orthorhombic Sn₆S₂SeTe₃ in Pmmm / PET-OMAD-S (machine-learned potential) / ΔE_f: -0.31 eV atom⁻¹
tetragonal SrIr₄P₃ in P4/mmm / HSE06 (remark: doubtful: it includes the strain energy of another functional's geometry) / ΔE_f: -0.82 eV atom⁻¹
Au5Ga4 in I4/m / r2SCAN / ΔE_f: -0.09 eV atom⁻¹
Cu6InSn in Fm-3m / GAM / ΔE_f: -0.05 eV atom⁻¹
Ni4GaSn2Sb in I4/mmm / PBEsol / ΔE_f: 0.06 eV atom⁻¹
monoclinic CaCeI₄ in P2/m / r2SCAN+rVV10 / ΔE_f: -1.64 eV atom⁻¹
tetragonal Ba₂Sr₄PbFe₄O₁₀Br₆ in P-4m2 / r2SCAN+U / ΔE_f: -2.27 eV atom⁻¹
rhombohedral InAl₄N₂As₃ in R3m / revTPSS (remark: doubtful: it includes the strain energy of another functional's geometry) / ΔE_f: -0.25 eV atom⁻¹